Calculated properties

With PBE+D3, we obtain for tetragonal plumbous oxide (P4/nmm) a cell volume V (Z = 2) of 81.28 Å³.